First-principles data

crystal & space group & method & hole self-trapping energy [eV] & depth of the self-trapped hole's level [eV] \\
\hline
βII-lithium zinc silicate & - & r²SCAN & 0.65 & 1.82 \\
δ-lanthanum metaborate & - & r²SCAN & 0.66 & 1.94 \\
LiSiBO4 & I-4, No. 82 & r²SCAN & 1.11 & 2.72 \\
Cs2PdF6 & Fm-3m, No. 225 & r²SCAN & 0.88 & 1.87 \\